InPd5Si in P4/mmm, tetragonal, (112) facet by r²SCAN => surface energy per unit area 1.4 J/m²
C4H12N2O8P2Zn2 in P-1, triclinic by HSE06 => calculated bandgap 6.2 eV
HgZn2O3 in Fdd2, at 300 K by r²SCAN => 50% quantile of the κL-weighted phonon frequency distribution for a 100 nm grain size 107 cm⁻¹, 90% quantile of the κL-weighted phonon frequency distribution for a 100 nm grain size 181 cm⁻¹
C8H13F2N3O3S in P21 by r2SCAN+rVV10 shifted to the HSE06 gap => principal refractive index at 589 nm (51° from a) 1.60, refractive index nb at 589 nm 1.78, principal refractive index at 589 nm (axis inclined 36° to c) 1.84
HfSc2S5 in Cmcm, orthorhombic by r2SCAN + SOC => intrinsic Seebeck coefficient at 900 K with DOS scattering 842 μV K⁻¹
Zn2TiO4 in P4122, (100) surface by r²SCAN => surface energy per unit area 1.3 J/m²
FeBi2Ba3O9 in P-3m1, trigonal, evaluated at temperature T = 300 K by r2SCAN+U => median heat-carrier MFP 3.0 nm, median velocity of the phonons responsible for heat conduction 2.7 km/s, median heat-carrier lifetime 1.5 ps
MnMg2I4Br2 in C2/m, monoclinic by HSE06 (remark: doubtful: it includes the strain energy of another functional's geometry) => ΔE_mix vs. P-31m Mg2MnI6 and P-31m Mg2MnBr6 5.158 meV per atom